Calculated properties

Calculations on Li₅Co₅B₂ in F4̄3m, No. 216 with PBE yield a conventional cell volume (Z = 8) of 1013 Å³.

Calculations on Ta₄SnC₂Se in P6̄m2, No. 187 with PBEsol yield a unit cell volume of 119.0 Å³ and a number of formula units Z of 1.

Calculations on LiHg₂TlTe₄ in P1, No. 1 with PBEsol yield a volume of the conventional unit cell (Z = 2) of 542.6 Å³ and a volume per atom of 33.91 Å³.

With LDA, we obtain for Ge5S2Se2Te in R3m a unit cell volume (hexagonal axes) of 638.1 Å³ and a number of atoms in the cell of 30.

Calculations on Sr₂CeSnO₆ in P4/mmm, No. 123 with PBEsol yield a cell volume of 150.9 Å³ and a number of atoms in the cell of 10.

With PBE+D3(BJ), we obtain for ordered FeS₀.₂₅Te₀.₇₅ in Pmm2, No. 25 a unit-cell volume (8 atoms) of 153.6 Å³.

Calculations on CaY₃Pt₄Cd₂ in C2, No. 5 with GAM yield a cell volume (20 atoms) of 462.4 Å³ and a volume per atom of 23.12 Å³.

With PBEsol, we obtain for HfTi₂GeO₈ in Immm, No. 71 a cell volume V of 255.5 Å³ and a number of formula units Z of 2.